{"compound": "Ir₄Rh₄Zn₄Al₃In", "space_group": "P4̄2m", "method": "r²SCAN", "atomic volume [Å³/atom]": 13.8}
{"compound": "TlCuZrTe₂Se", "space_group": "Cmcm", "method": "HSE", "calculated smallest direct gap [eV]": 0.41, "calculated band gap with SOC [eV]": 0.30, "calculated minimum direct band gap with spin-orbit coupling [eV]": 0.30}
{"compound": "KMgCoH₆", "space_group": "P312", "method": "r²SCAN", "abs(C_Q) for Mg [MHz]": 14.6, "highest-frequency Mg NQR line [MHz]": 4.37, "zz component of the Co electric-field-gradient tensor in its principal axis system [×10²¹ V/m²]": 2.19, "η_Q(Co)": 0.00, "abs(C_Q) for Co [MHz]": 22.2, "highest-frequency Co NQR line [MHz]": 4.76}
{"compound": "KNiPS₄", "space_group": "P4₂/mnm", "method": "HSE", "calculated smallest direct gap [eV]": 2.97, "calculated band gap with SOC [eV]": 2.92}
{"compound": "Tl₂Se₅", "space_group": "I4/m", "method": "DFT-LDA", "atomic volume [Å³/atom]": 26.4}
{"compound": "Au₁₂In₃Sn", "space_group": "Pmm2", "method": "r²SCAN", "mean Bader atomic volume of gold [Å3]": 19.5, "mean Bader atomic volume of indium [Å3]": 15.3, "mean Bader atomic volume of tin [Å3]": 17.3}
{"compound": "TiNb₃S₄Se₄", "space_group": "P3m1", "system": "at 3 gigapascals", "method": "PBEsol+DMFT", "maximum dynamically screened moment of a d shell in the paramagnetic state [μB]": 0.263, "max. instantaneous d moment [μB]": 1.702, "QP mass enhancement": 1.168}
{"compound": "HfRh₄Zn₃", "space_group": "R3̄m", "method": "r²SCAN", "occupation n_5d per Hf atom": 3.0, "normalized first moment of the occupied Hf 5d projected density of states about E_F [eV]": -3.22, "occupation n_4d per Rh atom": 8.6, "normalized first moment of the occupied Rh 4d projected density of states about E_F [eV]": -2.36, "occupation n_3d per Zn atom": 10, "normalized first moment of the occupied Zn 3d projected density of states about E_F [eV]": -6.92}